formula, symmetry, method, remark, result
Cs2P3, Fddd, r2SCAN+rVV10, -, convex hull distance ΔE_hull 0.0 meV atom⁻¹; atomisation energy per atom 3.06 eV atom⁻¹; calculated density 3.39 g cm⁻³
Cl2H3K5, C2/m, r2SCAN+rVV10, -, convex hull distance ΔE_hull 21 meV atom⁻¹; atomisation energy per atom 2.50 eV atom⁻¹; calculated density 1.75 g cm⁻³
Er6I10Ir, P-1, r2SCAN+rVV10, 4f levels left out, convex hull distance ΔE_hull 0.0 meV atom⁻¹; calculated density 6.73 g cm⁻³; spin-orbit-corrected formation energy per atom -1.442 eV atom⁻¹
CsGaS2-mC16, C2/c, r2SCAN+rVV10, -, convex hull distance ΔE_hull 26 meV atom⁻¹; atomisation energy per atom 3.75 eV atom⁻¹; calculated density 3.67 g cm⁻³